DFT results

At the LDA level, monoclinic In2Sb2Se3Te3 [P2/m, #10] (at the lattice parameters of Bi2Sb2Se3Te3) shows a density of states within about 0.2 eV of the Fermi energy of 0.299 states/eV per atom. According to HSE06, CoNiZn2 [P4/mmm] has a Debye temperature from elastic constants of 447.3 K. According to r²SCAN+rVV10, rhombohedral K4Pa3ZrTe8 [R-3m, #166] has an avg. Bader charge (K) of 0.78 e, an avg. Bader charge (Pa) of 1.75 e, an avg. Bader charge (Zr) of 1.53 e and an avg. Bader charge (Te) of -1.24 e. At the r²SCAN level, a random alloy of La3Ir0.125Ta0.875O7 [Cmcm] (remark: The cell didn't keep the structure that is given, since the atoms of one kind of site moved 0.14 Å together, so its values are those of a distorted form) shows a ⟨Ir–O⟩ bond length of 1.98 angstrom and a ⟨Ta–O⟩ bond length of 2.00 angstrom.